r²SCAN+rVV10 gives the (1 0 1) surface of AlGa2InSb4 in P-42m a surface energy of 0.7 J/m^2.

r²SCAN+rVV10 gives the (100) surface of Th4Ge3Bi in I4/mmm a surface energy of 0.9 J/m^2.

GGA-PBEsol predicts that the (2 1 0) surface of α-zirconium monosilicide has a surface energy of 1.8 J/m^2.

r²SCAN+rVV10 predicts that the (012) surface of Cs2Te in Pnma has a surface energy of 0.3 J/m^2.

r²SCAN predicts that the (21-30) surface of Na2Ba2O in P63/mmc has a surface energy of 0.3 J/m^2.

r²SCAN predicts that the (0001) surface of YSnSb4Te4 in R-3m has a surface energy of 0.0 J/m^2.

r²SCAN+rVV10 predicts that the (1 3 0) surface of CdNdFrPo3 in Cmcm has a surface energy of 0.3 J/m^2.

HSE gives the (1 1 0) surface of Ni3PdPtFe5 in P4mm (d_slab = 7.3 Å) (remark: doubtful: it includes the strain energy of another functional's geometry) a surface energy of 1.9 J/m^2.

r²SCAN gives the (11-20) surface of MgInGaO4 in R3m a surface energy of 1.4 J/m^2.

r²SCAN predicts that the (311) surface of rock-salt AlP in Fm-3m has a surface energy of 0.5 J/m^2.

r²SCAN+rVV10 predicts that the (210) surface of Na8Cd in I4/mmm has a surface energy of 0.3 J/m^2.

r²SCAN+rVV10 predicts that the (1 0 0) surface of HgCu2GeTe2Se2 in C2 (a half-occupied layer of Cu termination above Te) has a surface energy of 0.4 J/m^2.